Computed values

Within DFT (r2SCAN), tetragonal YbRuIrSi2 (space group I-4m2, no. 119) is found to have a mean net atomic charge of Yb from Bader analysis of 1.55 e, a mean net atomic charge of Ru from Bader analysis of -0.95 e, a mean net atomic charge of Ir from Bader analysis of -1.84 e and a mean net atomic charge of Si from Bader analysis of 0.62 e.
spodiosite-type Ca2(AsO4)Cl was studied in DFT (r2SCAN), where its mean net atomic charge of Ca from Bader analysis equals 1.65 e, its mean net atomic charge of As from Bader analysis equals 2.79 e, its mean net atomic charge of O from Bader analysis equals -1.32 e and its mean net atomic charge of Cl from Bader analysis equals -0.81 e.
rhombohedral Sc4Ru3Pt (space group R-3m, no. 166) was studied in DFT (r2SCAN), where its mean net atomic charge of Sc from Bader analysis equals 1.53 e, its mean net atomic charge of Ru from Bader analysis equals -1.43 e and its mean net atomic charge of Pt from Bader analysis equals -1.85 e.
LaPdCu2Ga2 (space group Cmmm) was studied in DFT (r2SCAN), where its mean net atomic charge of La from Bader analysis equals 1.50 e, its mean net atomic charge of Pd from Bader analysis equals -0.80 e, its mean net atomic charge of Cu from Bader analysis equals -0.36 e and its mean net atomic charge of Ga from Bader analysis equals 0.01 e.
orthorhombic BaSn5 (space group Immm, no. 71) was studied in DFT (r2SCAN), where its mean net atomic charge of Ba from Bader analysis equals 1.22 e and its mean net atomic charge of Sn from Bader analysis equals -0.24 e.
Within DFT (r2SCAN), orthorhombic Bi2MnPtO8 (space group Cmmm, no. 65) is found to have a mean net atomic charge of Bi from Bader analysis of 2.37 e, a mean net atomic charge of Mn from Bader analysis of 1.93 e, a mean net atomic charge of Pt from Bader analysis of 1.65 e and a mean net atomic charge of O from Bader analysis of -1.04 e.
Within DFT (r2SCAN), tetragonal Cu2AgAl2 (space group P4/mbm, no. 127) is found to have a mean net atomic charge of Cu from Bader analysis of -1.29 e, a mean net atomic charge of Ag from Bader analysis of -0.24 e and a mean net atomic charge of Al from Bader analysis of 1.42 e.
Within r2SCAN+rVV10, rhombohedral Y8Pt3Te4S (space group R-3m, no. 166) is found to have a mean net atomic charge of Y from Bader analysis of 1.76 e, a mean net atomic charge of Pt from Bader analysis of -2.30 e, a mean net atomic charge of Te from Bader analysis of -1.40 e and a mean net atomic charge of S from Bader analysis of -1.59 e.
Within DFT (r2SCAN), orthorhombic CoNi2Pt6 (space group Fmmm, no. 69) is found to have a mean net atomic charge of Co from Bader analysis of 0.71 e, a mean net atomic charge of Ni from Bader analysis of 0.46 e and a mean net atomic charge of Pt from Bader analysis of -0.27 e.
Within DFT (r2SCAN), monoclinic VMoSb4 (space group Cm, no. 8) is found to have a mean net atomic charge of V from Bader analysis of 0.92 e, a mean net atomic charge of Mo from Bader analysis of 0.34 e and a mean net atomic charge of Sb from Bader analysis of -0.31 e.
Within r2SCAN+rVV10, C12H12N4S2 (space group P21/c) is found to have a mean net atomic charge of C from Bader analysis of 0.33 e, a mean net atomic charge of H from Bader analysis of 0.08 e, a mean net atomic charge of N from Bader analysis of -1.28 e and a mean net atomic charge of S from Bader analysis of 0.11 e.
tetragonal TlFeBr4 (space group I4_1/amd, no. 141) was studied in r2SCAN+U+rVV10, where its mean net atomic charge of Tl from Bader analysis equals 0.74 e, its mean net atomic charge of Fe from Bader analysis equals 1.42 e and its mean net atomic charge of Br from Bader analysis equals -0.54 e.
Within DFT (r2SCAN), TaVNi (space group Amm2) is found to have a mean net atomic charge of Ta from Bader analysis of 0.59 e, a mean net atomic charge of V from Bader analysis of 0.35 e and a mean net atomic charge of Ni from Bader analysis of -0.95 e.
Within r2SCAN+U, tetragonal dicalcium manganate (space group I4/mmm, no. 139) is found to have a mean net atomic charge of Ca from Bader analysis of 1.59 e, a mean net atomic charge of Mn from Bader analysis of 2.02 e and a mean net atomic charge of O from Bader analysis of -1.30 e.
monoclinic KNa3Cu2P2 (space group Pm, no. 6) was studied in DFT (r2SCAN), where its mean net atomic charge of K from Bader analysis equals 0.71 e, its mean net atomic charge of Na from Bader analysis equals 0.81 e, its mean net atomic charge of Cu from Bader analysis equals -0.12 e and its mean net atomic charge of P from Bader analysis equals -1.45 e.
hexagonal SrMgPd (space group P-62m, no. 189) was studied in DFT (r2SCAN), where its mean net atomic charge of Sr from Bader analysis equals 1.27 e, its mean net atomic charge of Mg from Bader analysis equals 1.16 e and its mean net atomic charge of Pd from Bader analysis equals -2.43 e.